When ZnCdPbF$_{6}$ in No. 163 is calculated with r2SCAN shifted to the HSE06 gap, the refractive index at 589 nm (across c) is 1.65 and the refractive index at 589 nm (along c) is 1.64.
When PtBiTe in No. 31 is calculated with r2SCAN+rVV10, the mean Bader basin volume (Bi) is 26.3 Å³, the mean Bader basin volume (Pt) is 23.2 Å³ and the mean Bader basin volume (Te) is 28.7 Å³.
We ran r2SCAN+rVV10 on NpSm$_{3}$K$_{3}$S$_{8}$ in No. 166 (remark: 4f levels left out) and found that its energy above hull is 15 meV/atom, its density is 4.16 g/cm³ and its net moment without 4f moments is 0.00 μB per formula unit.
We ran DFT (r2SCAN) on Fe$_{2}$Zr$_{4}$Hf$_{3}$ in No. 2 and found that its mean Bader charge (Hf) is 0.54 e, its mean Bader charge (Zr) is 0.51 e and its mean Bader charge (Fe) is -1.84 e.